When Ti2NbCo4Ge4 (space group Immm) is calculated with MACE-MPA-0 (machine-learned potential), the volume of the unit cell is 304.8 Å³ and the number of formula units Z is 2.